DFT results

Q: What does r2SCAN meta-GGA give for Li3VO4·6H2O in R3, rhombohedral (300 K)?
A: The 100 × F_cubic/F_harmonic at classical thermal displacements is 21.

Q: What does r2SCAN meta-GGA give for glassy silicon boron oxynitride (B/(Si+B) = 0.22, N/(N+O) = 0.58) (remark: a learned potential made the glass)?
A: The ε(0) is 5.797.

Q: What does r2SCAN-L give for SnSi2Ge3 in I-4m2?
A: The me* is 0.11 m_0.

Task: estimate the HSE06 hybrid DFT result for V3ZnO7 in Pnma, orthorhombic.
Answer: calculated band gap 3.35 eV